{"compound": "GeO5Sc2", "space_group": "C2/c", "system": "-2% uniaxial deformation along [010]", "method": "DD-r2SCANH", "calculated lowest direct bandgap [eV]": 7.622}
{"compound": "Pb2ZnO2Cl2", "space_group": "C2/m", "method": "r2SCAN meta-GGA", "calculated lowest direct bandgap [eV]": 3.053}
{"compound": "BiGaO3", "space_group": "Cm", "system": "at 12 GPa", "method": "HSE06 hybrid DFT", "remark": "doubtful: the cell may not be fully relaxed", "calculated lowest direct bandgap [eV]": 3.742}
{"compound": "SiSSe", "space_group": "Ima2", "system": "at 8 GPa", "method": "GW (G0W0 from HSE06)", "calculated lowest direct bandgap [eV]": 3.462}
{"compound": "Mg6SeTe5", "space_group": "C2/m", "method": "B1WC", "calculated lowest direct bandgap [eV]": 1.351}
{"compound": "GeO2 (germanium dioxide)", "space_group": "Pna21", "method": "WC", "calculated lowest direct bandgap [eV]": 3.877, "experiment": "GeO2 (rutile, P42/mnm): band gap 4.68 eV"}
{"compound": "FGaS", "space_group": "Amm2", "method": "rev-vdW-DF2", "calculated lowest direct bandgap [eV]": 2.124}
{"compound": "O3SbSc", "space_group": "R3m", "method": "vdW-DF-cx", "calculated lowest direct bandgap [eV]": 3.606}